formula  symmetry  method  remark  result
HfMnPb  P4/nmm  r2SCAN  -  energy of formation -0.01 eV per atom
ZnAl3  R-3m  r2SCAN  metallic, and in good metals electrons carry most of the heat  electronic thermal conductivity by Wiedemann Franz at 300 K 190 W/(m K); bulk over shear modulus 2.37; longitudinal sound speed 6.07 km/s; transverse sound speed 3.16 km/s; mean sound speed 3.53 km/s; Debye temperature 421 K; minimum lattice thermal conductivity 1.1 W/(m K)